{"formula": "Sr2Pd4Bi3", "sg": "Cmce, orthorhombic", "xc": "DFT (r2SCAN)", "theoretical band gap with spin-orbit coupling [eV]": 0.00}
{"formula": "Sr5Si7", "sg": "P-62m, hexagonal", "xc": "DFT (r2SCAN)", "states at the Fermi level per eV per atom of its element (Sr 4d)": 0.24, "states at the Fermi level per eV per atom of its element (Si 3p)": 0.14}
{"formula": "SrPtAs", "sg": "P63/mmc, hexagonal", "xc": "DFT (r2SCAN)", "field gradient Vzz (Sr) [×10²¹ V/m²]": -2.40, "field gradient's asymmetry (Sr)": 0.00, "quadrupole coupling size (Sr) [MHz]": 17.7, "highest NQR line (Sr) [MHz]": 2.95, "field gradient Vzz (As) [×10²¹ V/m²]": -9.71, "field gradient's asymmetry (As)": 0.00}
{"formula": "SrMg2Au2", "sg": "I4/mmm, tetragonal", "xc": "DFT (r2SCAN)", "interband ε2 (3 eV)": 3.7, "interband ε2 (5 eV)": 3.6}
{"formula": "Au3CuIn2", "sg": "P3m1, trigonal", "xc": "BEEF-vdW", "density of states within about 0.2 eV of the Fermi level [states/eV per atom]": 0.326}
{"formula": "Ag2CdSnSe2S2", "sg": "Fmm2, orthorhombic", "xc": "r2SCAN+rVV10", "hole mass (along a) [m_e]": 0.22, "hole mass (along c) [m_e]": 1.1, "hole mass (along b) [m_e]": 5.1}
{"formula": "Cs2LiGaAs2", "sg": "Ibam", "xc": "r2SCAN+rVV10", "energy above hull [meV/atom]": 0.0, "cohesive energy [eV/atom]": 2.78, "density [g/cm³]": 4.76}
{"formula": "CuAsTe", "sg": "Pmn21", "xc": "DFT (r2SCAN)", "density of states within about 0.2 eV of the Fermi level [states/eV per atom]": 0.401, "Drude plasma energy (mean over directions) [eV]": 4.092, "resistivity times mean free path, ρλ (mean over directions) [10⁻¹⁶ Ω m²]": 17.72}
{"formula": "Na2Te(111)/Rb2Te(111) junction", "xc": "r2SCAN+rVV10", "work of separation [J/m²]": 0.243, "shortest distance across [Å]": 3.23, "interface dipole [eV]": 0.251}
{"formula": "HgNi2I6", "sg": "P-31m, trigonal", "xc": "hybrid DFT (HSE06)", "theoretical band gap [eV]": 2.23}
{"formula": "Pb2NbO2(SeO3)2Cl", "sg": "P21, monoclinic", "xc": "DFT (r2SCAN)", "remark": "signs depend on the cell's orientation", "electrons' part of the Pockels coefficient (r22) [pm/V]": 0.25, "electrons' part of the Pockels coefficient (r32) [pm/V]": 0.22, "electrons' part of the Pockels coefficient (r12) [pm/V]": 0.06, "electrons' part of the Pockels coefficient (r43) [pm/V]": 0.20, "electrons' part of the Pockels coefficient (r61) [pm/V]": 0.04, "electrons' part of the Pockels coefficient (r63) [pm/V]": -0.06}
{"formula": "Pt2Ni4AlGe5", "sg": "I4/mmm, tetragonal", "xc": "PET-OMat-S (machine-learned potential)", "remark": "without LO-TO splitting", "highest zone-center phonon [cm⁻¹]": 288}
{"formula": "delafossite AgCrO2", "sg": "R-3m, rhombohedral", "xc": "r2SCAN+U", "largest atomic moment [μB]": 2.47, "magnetisation [T]": 0.00, "lead of parallel spins over the best other order [meV per magnetic atom]": -3.6}
{"formula": "mullite-type BiMn2O5", "xc": "AM05", "isotropic shear modulus [GPa]": 73.3, "isotropic Young's modulus [GPa]": 189, "isotropic Poisson's ratio": 0.289, "elastic constant C11 [GPa]": 174, "elastic constant C12 [GPa]": 108, "elastic constant C13 [GPa]": 92.5}
{"formula": "Ta4AuC2P", "sg": "P-6m2", "case": "neutral Au-on-Ta antisite (site 1 of 2), 32-atom cell", "xc": "DFT (r2SCAN)", "mean outward shift of the defect site's first shell of neighbours [Å]": 0.142, "largest shift of a host atom [Å]": 0.195}
{"formula": "BAsO4(100)/CaCN2(01-12) interface", "xc": "r2SCAN+rVV10 with HSE06 band edges", "valence offset (film less substrate) [eV]": -4.12, "conduction offset (film less substrate) [eV]": -2.23}
{"formula": "Na2Bi2PaSe6", "sg": "C2/m, monoclinic", "xc": "r2SCAN+rVV10", "energy above hull [meV/atom]": 16, "cohesive energy [eV/atom]": 3.82, "density [g/cm³]": 6.18, "formation energy with spin-orbit coupling [eV/atom]": -0.998}
{"formula": "LaAu4Si2", "sg": "Cmmm, orthorhombic", "xc": "DFT (r2SCAN)", "mean Bader charge (La) [e]": 1.67, "mean Bader charge (Au) [e]": -0.61, "mean Bader charge (Si) [e]": 0.38}
{"formula": "CsRb3Ag2Bi2", "sg": "Pm, monoclinic", "xc": "r2SCAN+rVV10", "field gradient Vzz (Cs) [×10²¹ V/m²]": -5.49, "field gradient's asymmetry (Cs)": 0.10, "quadrupole coupling size (Cs) [MHz]": 0.455, "highest NQR line (Cs) [MHz]": 0.097, "field gradient Vzz (Ag) [×10²¹ V/m²]": -18.4, "field gradient's asymmetry (Ag)": 0.05}
{"formula": "Be2SnSiSb4", "sg": "I-4, tetragonal", "xc": "phonons at Γ and the response to a field (r2SCAN)", "static permittivity, as AMSET was given it": 13.9, "polar phonon's effective energy [meV]": 20}
{"formula": "Hf2V3Cr", "sg": "R-3m, rhombohedral", "xc": "DFT (r2SCAN)", "mean interband ε2 from 800 to 2500 nm": 36}
{"formula": "LiPF6", "sg": "R-3, rhombohedral", "experimental value": "density 2.84 g/cm³", "xc": "DFT (r2SCAN)", "shear modulus [GPa]": 22.4, "Young's modulus [GPa]": 51.1, "Poisson ratio": 0.14, "density [g/cm³]": 2.95, "hydrostatic bulk modulus [GPa]": 21.9, "universal anisotropy index": 0.78}
{"formula": "Al5P3S3", "sg": "Pmm2, orthorhombic", "xc": "DFT (r2SCAN)", "remark": "signs depend on the cell's orientation", "electrons' part of the Pockels coefficient (r23) [pm/V]": 1.34, "electrons' part of the Pockels coefficient (r51) [pm/V]": -1.16, "electrons' part of the Pockels coefficient (r42) [pm/V]": 1.30, "electrons' part of the Pockels coefficient (r33) [pm/V]": -0.37}
{"formula": "YFeC", "sg": "P42/mmc", "case": "(103) surface", "xc": "DFT (r2SCAN)", "surface energy [J/m²]": 1.74}